V$_{3}$Bi$_{3}$O$_{11}$ [R$\bar{3}$, rhombohedral] by r²SCAN → modulus of rigidity (G) 45 GPa, Young's modulus E 115 GPa
SnAu$_{2}$Dy$_{2}$ [P4$_{2}$/mnm, tetragonal] by r²SCAN → Dy 5d PDOS at E$_{F}$ (states/eV/Dy atom) 0.46, Au 5d PDOS at E$_{F}$ (states/eV/Au atom) 0.038, Sn 5s PDOS at E$_{F}$ (states/eV/Sn atom) 0.028, Sn 5p PDOS at E$_{F}$ (states/eV/Sn atom) 0.27